{"formula": "tetragonal calcium tin selenide Ca3SnSe4", "sg": "P4/mmm, No. 123", "case": "-1.6% biaxial strain in the (001) plane", "xc": "r²SCAN", "strain energy E_s [meV/atom]": 6.042, "⟨σ_∥⟩ (tension positive) [GPa]": -2.376}
{"formula": "O1-NiO2", "sg": "P-3m1", "case": "+1.5% shear strain between [11-20] and [0001]", "xc": "r2SCAN+D3(BJ)", "strain energy E_s [meV/atom]": 0.071, "shearing stress (τ) [GPa]": 0.153}